Simulation summary

We ran r²SCAN on non-crystalline Al$_{0.56}$Si$_{0.44}$O$_{0.93}$N$_{0.52}$ (remark: a learned potential made the glass) and found that its ε$_s$ is 8.160.
We ran r²SCAN on non-crystalline HfO$_2$–Nb$_2$O$_5$ (72.6 mol% HfO$_2$, 27.4 mol% Nb$_2$O$_5$) (remark: a learned potential made the glass) and found that its ε$_s$ is 21.449.
When non-crystalline Si$_{0.94}$B$_{0.06}$O$_{1.09}$N$_{0.59}$ is calculated with r²SCAN (remark: a learned potential made the glass), the ε$_s$ is 5.26.
When non-crystalline Al$_2$O$_3$-B$_2$O$_3$ (molar ratio 51:49) is calculated with r²SCAN (remark: a learned potential made the glass), the ε$_s$ is 6.058.
When non-crystalline SiO$_2$-ZrO$_2$-GeO$_2$ (molar ratio 61:21:18) is calculated with r²SCAN (remark: a learned potential made the glass), the ε$_s$ is 6.362.
We ran r²SCAN on non-crystalline Al$_2$O$_3$–SiO$_2$–P$_2$O$_5$–B$_2$O$_3$ (52.6 mol% Al$_2$O$_3$, 27.6 mol% SiO$_2$, 10.3 mol% P$_2$O$_5$, 9.5 mol% B$_2$O$_3$) (remark: a learned potential made the glass) and found that its ε$_s$ is 6.457.
We ran r²SCAN on non-crystalline SnO$_2$-ZnO (molar ratio 68:32) (remark: a learned potential made the glass) and found that its ε$_s$ is 13.567.
When amorphous Hf87Y13 oxide is calculated with r²SCAN (remark: a learned potential made the glass), the ε$_s$ is 19.833.
We ran r²SCAN on non-crystalline Al$_2$O$_3$–MgO (63.9 mol% Al$_2$O$_3$, 36.1 mol% MgO) (remark: a learned potential made the glass) and found that its ε$_s$ is 8.662.
We ran r²SCAN on non-crystalline HfO$_2$-ZrO$_2$ (36 mol% ZrO$_2$, balance HfO$_2$) (remark: a learned potential made the glass) and found that its ε$_s$ is 21.1.
When amorphous Hf86La14 oxide is calculated with r²SCAN (remark: a learned potential made the glass), the ε$_s$ is 18.468.
We ran r²SCAN on non-crystalline Al$_2$O$_3$–SrO (39.9 mol% Al$_2$O$_3$, 60.1 mol% SrO) (remark: a learned potential made the glass) and found that its ε$_s$ is 9.820.